Calculated properties

crystal, symmetry, method, real dielectric function ε1(633 nm), ε2 at 633 nm
Ag2AuSnTe4, I-42m, r²SCAN+rVV10, 3.2, 5.4
orthorhombic W₂RhIr₂B₅, Imm2, r2SCAN meta-GGA, 2.8, 22